Calculated properties

r²SCAN run on Ta35WN18 (Cm) finished: unit-cell volume = 1431 Å³, number of atoms in the cell = 108, volume per atom = 13.25 Å³
TPSS run on orthorhombic intermetallic Sc4AgAl3 (Pmmm, orthorhombic) finished: unit-cell volume (8 atoms) = 154.5 Å³
PBEsol run on CsRb3H4 (Pm-3m) finished: unit-cell volume = 219.3 Å³, number of atoms in the cell = 8
PBEsol run on hexagonal niobium zinc tin carbide (Nb4ZnSnC2) (P-6m2, hexagonal) finished: unit-cell volume (Z = 1) = 118.9 Å³
PBEsol run on tetragonal intermetallic ZnAl7 (P4/mmm, tetragonal) finished: unit-cell volume = 127.9 Å³, number of atoms in the cell = 8
PBE run on cubic intermetallic EuMgPd2 (Fm-3m, cubic) finished: unit-cell volume = 327.0 Å³, number of formula units Z = 4, volume per atom = 20.44 Å³
r²SCAN+D3(BJ) run on triclinic C10H12Cl2AgN4O2 (P-1, triclinic) finished: unit-cell volume (Z = 1) = 320.4 Å³
PET-OMat-S (machine-learned potential) run on orthorhombic intermetallic RuCu (Cmmm, orthorhombic) finished: unit-cell volume = 53.12 Å³, number of formula units Z = 2
PBEsol+U run on rhombohedral gold scandium oxide (AuScO2) (R-3m, rhombohedral) finished: unit-cell volume (hexagonal axes) = 162.5 Å³, number of atoms in the cell = 12
r²SCAN run on monoclinic Sc4PTe2S (P2/m, monoclinic) finished: unit-cell volume (8 atoms) = 173.0 Å³
revTPSS run on rhombohedral yttrium indium gallium oxide (YIn2GaO6) (R3, rhombohedral) finished: unit-cell volume (hexagonal axes) = 373.6 Å³, number of formula units Z = 3
LDA run on monoclinic Al3B3N4P2 (Cm, monoclinic) finished: unit-cell volume = 282.7 Å³, number of atoms in the cell = 24, volume per atom = 11.78 Å³
r²SCAN run on B1 InSe finished: unit-cell volume (Z = 4) = 201.3 Å³
r²SCAN run on triclinic KMn(SeO4)2 (P-1, triclinic) finished: unit-cell volume = 177.5 Å³, number of atoms in the cell = 12
r²SCAN run on tetragonal intermetallic MgTa2Mn (P4/nmm, tetragonal) finished: unit-cell volume (32 atoms) = 555.8 Å³
r²SCAN+rVV10 run on BiGaSe3 (Ama2) finished: unit-cell volume (Z = 4) = 580.2 Å³
MACE-MPA-0 (machine-learned potential) run on monoclinic intermetallic Fe7Ni (P2/m, monoclinic) finished: unit-cell volume (Z = 1) = 94.73 Å³, volume per atom = 11.84 Å³
r²SCAN run on orthorhombic cesium zirconium telluride (Cs2ZrTe3) (Cmcm, orthorhombic) finished: unit-cell volume (24 atoms) = 1103 Å³
r²SCAN run on monoclinic intermetallic MnAg2Au8 (C2/m, monoclinic) finished: unit-cell volume = 380.2 Å³, number of atoms in the cell = 22
r²SCAN run on chalcopyrite CuTlSe2 finished: unit-cell volume = 411.3 Å³, number of atoms in the cell = 16
SevenNet-l3i5 (machine-learned potential) run on Ga2Al3 (C2/m) finished: unit-cell volume = 173.8 Å³, number of formula units Z = 2
r²SCAN run on monoclinic barium magnesium platinum oxide (BaMgPt2O6) (C2/m, monoclinic) finished: unit-cell volume (20 atoms) = 301.2 Å³
PBEsol run on cubic intermetallic LiIn (Pm-3m, cubic) finished: unit-cell volume (Z = 1) = 37.24 Å³, volume per atom = 18.62 Å³
HSE06 run on monoclinic copper gallium tungsten oxide (CuGaW2O8) (C2/c, monoclinic) finished: unit-cell volume (Z = 4) = 523.7 Å³